Calculated properties

At the HSE06 level, In<sub>7</sub>GaO<sub>12</sub> (space group C2/c, No. 15) shows a high-frequency relative permittivity of 4.03, an index of refraction (n) of 2.01, a birefringence δ of 0.002, a below-bandgap Fresnel reflectance of 0.112 and an electronic polarizability α<sub>e</sub> of 30.4 Å³ per formula unit.
At the HSE06 level, K<sub>3</sub>Sb(NO<sub>3</sub>)<sub>3</sub>F<sub>3</sub> (space group Cmc2<sub>1</sub>, No. 36) shows a high-frequency relative permittivity of 2.28, an index of refraction (n) of 1.51, a birefringence δ of 0.105, a below-bandgap Fresnel reflectance of 0.041 and an electronic polarizability α<sub>e</sub> of 20.3 Å³ per formula unit.
According to r²SCAN+U and HSE06, Sr<sub>2</sub>CoSbO<sub>6</sub> (space group C2/m, No. 12) has a high-frequency relative permittivity of 4.58, an ionic contribution to the dielectric constant of 17.9, an index of refraction (n) of 2.14, a birefringence δ of 0.186, a below-bandgap Fresnel reflectance of 0.132 and an electronic polarizability α<sub>e</sub> of 16.1 Å³ per formula unit.
According to r2SCAN, Ba<sub>2</sub>PtSnO<sub>6</sub> (space group R-3m, No. 166) (remark: has imaginary modes) has a high-frequency relative permittivity of 5.15, an index of refraction (n) of 2.27, a birefringence δ of 0.188, a below-bandgap Fresnel reflectance of 0.151, an electronic polarizability α<sub>e</sub> of 20.2 Å³ per formula unit and a highest polar LO phonon frequency of 782 cm^-1.
According to r²SCAN and r²SCAN+rVV10, LaAuTe<sub>2</sub> (space group Pbcm, No. 57) has a high-frequency relative permittivity of 12.8, an ionic contribution to the dielectric constant of 8.17, an index of refraction (n) of 3.58, a birefringence δ of 0.344, a below-bandgap Fresnel reflectance of 0.317 and an electronic polarizability α<sub>e</sub> of 22.2 Å³ per formula unit.
At the HSE06 level, MgScGaS<sub>4</sub> (space group Pnma, No. 62) shows a high-frequency relative permittivity of 5.34, an index of refraction (n) of 2.31, a birefringence δ of 0.163, a below-bandgap Fresnel reflectance of 0.157 and an electronic polarizability α<sub>e</sub> of 20.6 Å³ per formula unit.
According to r²SCAN+U and HSE06, Ba<sub>2</sub>NiF<sub>6</sub> (space group I4/mmm, No. 139) has a high-frequency relative permittivity of 2.48, an ionic contribution to the dielectric constant of 9.58, an index of refraction (n) of 1.58, a birefringence δ of 0.013, a below-bandgap Fresnel reflectance of 0.050 and an electronic polarizability α<sub>e</sub> of 10.6 Å³ per formula unit.
According to r²SCAN and r²SCAN+rVV10, MgTe (space group R3m) has a high-frequency relative permittivity of 4.96, an ionic contribution to the dielectric constant of 2.26, an index of refraction (n) of 2.23, a birefringence δ of 0.015, a below-bandgap Fresnel reflectance of 0.145 and an electronic polarizability α<sub>e</sub> of 9.08 Å³ per formula unit.
At the r2SCAN level, La<sub>3</sub>CuO<sub>2</sub>S<sub>3</sub> (space group Pnma, No. 62) shows a high-frequency relative permittivity of 6.82, an ionic contribution to the dielectric constant of 14.5, an index of refraction (n) of 2.61, a birefringence δ of 0.060, a below-bandgap Fresnel reflectance of 0.199 and an electronic polarizability α<sub>e</sub> of 27.4 Å³ per formula unit.
According to PBEsol+U, Ba<sub>2</sub>BiIrO<sub>6</sub> (space group P-1, No. 2) has a high-frequency relative permittivity of 14.0, an ionic contribution to the dielectric constant of 37.6, an index of refraction (n) of 3.75, a birefringence δ of 0.699, a below-bandgap Fresnel reflectance of 0.335 and an electronic polarizability α<sub>e</sub> of 29.1 Å³ per formula unit.
At the HSE06 level, K2PbO3 (space group Cmc21) shows a high-frequency relative permittivity of 3.24, an index of refraction (n) of 1.80, a birefringence δ of 0.250, a below-bandgap Fresnel reflectance of 0.081 and an electronic polarizability α<sub>e</sub> of 11.3 Å³ per formula unit.
At the r2SCAN level, Na<sub>3</sub>B<sub>7</sub>O<sub>12</sub> (space group P-1, No. 2) shows a high-frequency relative permittivity of 2.32, an ionic contribution to the dielectric constant of 2.72, an index of refraction (n) of 1.52, a birefringence δ of 0.037, a below-bandgap Fresnel reflectance of 0.043 and an electronic polarizability α<sub>e</sub> of 17.0 Å³ per formula unit.
At the r²SCAN and r²SCAN+rVV10 level, Al<sub>2</sub>TeSe<sub>4</sub> (space group I4/m, No. 87) shows a high-frequency relative permittivity of 7.98, an ionic contribution to the dielectric constant of 8.37, an index of refraction (n) of 2.83, a birefringence δ of 0.634, a below-bandgap Fresnel reflectance of 0.228 and an electronic polarizability α<sub>e</sub> of 30.2 Å³ per formula unit.
According to HSE06, Sr<sub>5</sub>Au<sub>2</sub>O<sub>8</sub> (space group I4/mmm, No. 139) has a high-frequency relative permittivity of 4.04, an index of refraction (n) of 2.01, a birefringence δ of 0.151, a below-bandgap Fresnel reflectance of 0.113 and an electronic polarizability α<sub>e</sub> of 27.1 Å³ per formula unit.
According to HSE06, GaPO<sub>3</sub>Se (space group P1, No. 1) has a high-frequency relative permittivity of 3.11, an index of refraction (n) of 1.76, a birefringence δ of 0.273, a below-bandgap Fresnel reflectance of 0.076 and an electronic polarizability α<sub>e</sub> of 10.5 Å³ per formula unit.
According to r²SCAN and r²SCAN+rVV10, AsSF (space group P2<sub>1</sub>/m, No. 11) has a high-frequency relative permittivity of 4.50, an ionic contribution to the dielectric constant of 1.97, an index of refraction (n) of 2.12, a birefringence δ of 0.765, a below-bandgap Fresnel reflectance of 0.129 and an electronic polarizability α<sub>e</sub> of 7.95 Å³ per formula unit.
According to HSE06, Cs(NH3)NH2 (space group Pnma) has a high-frequency relative permittivity of 2.58, an index of refraction (n) of 1.61, a birefringence δ of 0.098, a below-bandgap Fresnel reflectance of 0.054 and an electronic polarizability α<sub>e</sub> of 7.98 Å³ per formula unit.
At the HSEsol level, Cs<sub>2</sub>SnP<sub>2</sub> (space group Ibam, No. 72) shows a high-frequency relative permittivity of 5.26, a lowest zone-center optical phonon frequency of 37 cm^-1 and a highest zone-centre vibrational frequency including the LO shift of 341 cm^-1.
When CaSiO3 (P-1) is measured, the refractive index is 1.61 (wollastonite, average index) and the size of the birefringence is 0.014 (wollastonite, at 589 nm, gamma minus alpha). According to HSE06, breyite (calcium metasilicate) (space group P-1, No. 2) has a high-frequency relative permittivity of 2.71, an index of refraction (n) of 1.65, a birefringence δ of 0.032, a below-bandgap Fresnel reflectance of 0.060 and an electronic polarizability α<sub>e</sub> of 5.44 Å³ per formula unit.
At the HSE06 level, triclinic NaBrO2·3H2O (space group P-1, No. 2) shows a high-frequency relative permittivity of 2.31, an index of refraction (n) of 1.52, a birefringence δ of 0.111, a below-bandgap Fresnel reflectance of 0.043 and an electronic polarizability α<sub>e</sub> of 9.58 Å³ per formula unit.
According to HSE06, ZnSnO<sub>3</sub> (zinc metastannate) (space group R-3c, No. 167) has a high-frequency relative permittivity of 4.02, an index of refraction (n) of 2.01, a birefringence δ of 0.045, a below-bandgap Fresnel reflectance of 0.112 and an electronic polarizability α<sub>e</sub> of 6.84 Å³ per formula unit.
According to HSE06, on the structure from r²SCAN+U, Fe<sub>3</sub>CrV<sub>4</sub>O<sub>16</sub> (space group P2/m, No. 10) has a high-frequency relative permittivity of 4.71.
At the HSE06 level, Sr<sub>2</sub>Ta<sub>2</sub>O<sub>7</sub> (strontium pyrotantalate) (space group Cmcm, No. 63) shows a high-frequency relative permittivity of 3.89, a lowest zone-center optical phonon frequency of 25 cm^-1 and a highest zone-centre vibrational frequency including the LO shift of 891 cm^-1.
According to r²SCAN and r²SCAN+rVV10, InAlSb<sub>2</sub> (space group R3m, No. 160) has a high-frequency relative permittivity of 12.0, an ionic contribution to the dielectric constant of 1.67, an index of refraction (n) of 3.47, a birefringence δ of 0.012, a below-bandgap Fresnel reflectance of 0.305 and an electronic polarizability α<sub>e</sub> of 23.9 Å³ per formula unit.